When intermetallic AgAu5In2 (#55) is calculated with DFT-r2SCAN, the indium 5p occupation number per atom is 2.4 and the In 5p-band center vs. EF (occupied states) is -4.16 eV.

We ran DFT-r2SCAN on the bismuth zinc oxide Bi2ZnO6 (#136) and found that its bismuth 6s occupation number per atom is 1.0, its Bi 6s-band center vs. EF (occupied states) is -8.94 eV, its bismuth 6p occupation number per atom is 1.1, its Bi 6p-band center vs. EF (occupied states) is -4.03 eV, its zinc 3d occupation number per atom is 9.9 and its Zn 3d-band center vs. EF (occupied states) is -3.89 eV.

We ran DFT-r2SCAN on intermetallic CoIr (#166) and found that its cobalt 3d occupation number per atom is 7.7, its Co 3d-band center vs. EF (occupied states) is -2.66 eV, its iridium 5d occupation number per atom is 8.0 and its Ir 5d-band center vs. EF (occupied states) is -3.75 eV.

We ran r2SCAN+U on MgFe2(PO4)2 (#1) and found that its iron 3d occupation number per atom is 6.2, its barycentre of the filled part of the Fe 3d band referenced to the valence band edge Ev is -3.58 eV, its phosphorus 3p occupation number per atom is 1.0, its barycentre of the filled part of the P 3p band referenced to the valence band edge Ev is -7.07 eV, its oxygen 2p occupation number per atom is 5.1 and its barycentre of the filled part of the O 2p band referenced to the valence band edge Ev is -4.80 eV.